We ran GFN1-xTB (tight binding) on ordered In0.5Ga0.5P in #31 and found that its cell volume V (8 atoms) is 192.1 Å³.
When K1 Nb3 O9 Rb2 in #156 is calculated with DFT (PBEsol), the cell volume V is 198.1 Å³ and the number of formula units Z is 1.